First-principles data

formula, symmetry, system, method, remark, result
τ-manganese aluminum, P4/mmm, "ε_[100] = +0.5%, uniaxial", HSE06, doubtful, wavenumber of the lowest-lying optical phonon at the Brillouin zone centre (negative if imaginary) 250.6 cm⁻¹
holmium copper germanide HoCuGe, P6_3/mmc, -, HSE06, -, electrical conductivity per relaxation time σ/τ of the undoped material at 300 K 180 ×10¹⁸ per Ω m s; electrical conductivity per relaxation time σ/τ of the undoped material at 600 K 180 ×10¹⁸ per Ω m s; electrical conductivity per relaxation time σ/τ of the undoped material at 900 K 180 ×10¹⁸ per Ω m s
CaNiP2O7, P-1, -, r2SCAN+U, -, absolute value of eQV_zz/h at the nickel nucleus 3.10 MHz; highest nuclear quadrupole resonance frequency of nickel 1.77 MHz
NiFe, P4/nmm, "(100) surface, 6.1 Å film", PBEsol, -, mean nearest-neighbour distance 2.387 Å; geometric slab thickness excluding atomic radii 4.756 Å; shortest interatomic contact 2.372 Å
lead lutetium telluride PbLu2Te4, P2/m, "temperature: 600, carriers: electrons, doping: 19", r²SCAN, -, "best-to-worst-axis S²σ ratio at 600 K from AMSET, at the electron concentration that maximizes the best-axis S²σ 2.1; maximum figure of merit zT under electron doping at 600 K using an assumed lattice thermal conductivity 0.61; conduction-band deformation potential 1.9 eV; high-frequency dielectric constant used as input to AMSET 9.6"
(1 0 0)-oriented chromium(IV) oxide surface, Pnma, "top layer O, then Cr", r²SCAN, -, mean in-plane tensile surface stress 2.4 N/m
"Si-N-H glass (47 at.% N and 5 at.% H, balance Si, 2.860 g/cm3)", -, -, r2SCAN+rVV10, a learned potential made the glass, "vibrational specific heat (harmonic, T = 500 K) 0.966 kJ/(kg K); vibrational specific heat (harmonic, T = 600 K) 1.03 kJ/(kg K)"
Ge0.79Bi0.21O1.9 glass, -, -, r2SCAN+rVV10, a learned potential made the glass; this method failed its lab check; its conductivities tend to be low, vibrational thermal conductivity at 100 K in the Allen–Feldman model 0.309 W/m-K; vibrational thermal conductivity at 150 K in the Allen–Feldman model 0.386 W/m-K; vibrational thermal conductivity at 200 K in the Allen–Feldman model 0.434 W/m-K; vibrational thermal conductivity at 250 K in the Allen–Feldman model 0.468 W/m-K; vibrational thermal conductivity at 400 K in the Allen–Feldman model 0.526 W/m-K; vibrational thermal conductivity at 500 K in the Allen–Feldman model 0.545 W/m-K